Computed values

Calculations on orthorhombic MnInSn in #47 with DFT-HSE06 yield a magnetic moment per formula unit of 0.00 μB.
Calculations on W2VCr2N5 in R3m with DFT-PBEsol (remark: doubtful; another spin order may be lower) yield a net moment of 3.91 μB per formula unit.
With r²SCAN+rVV10, we obtain for orthorhombic Rb3AuGe4 in #59 a net magnetic moment of 0.00 μB/formula unit.
With r²SCAN+U, we obtain for monoclinic LaCu3AlTc3O12 in #11 (remark: the magnetic order is undecided) a magnetic moment of 3.0 μB per formula unit.
Calculations on orthorhombic KLaTi2O6 in #38 with DFT-r2SCAN yield a net magnetic moment per formula unit of 0.00 μB.
Calculations on cubic GeFe2O4 in #227 with DFT-PBEsol (remark: other calculations of this phase find no net moment) yield a magnetic moment of 8.00 μB per formula unit.
With DFT-r2SCAN, we obtain for trigonal La2IrPtAs2 in #164 a total magnetic moment per formula unit of 0.00 μB.
Calculations on monoclinic Ti4V2O9 in #9 with r²SCAN+U yield a total magnetic moment of 0.00 μB per formula unit.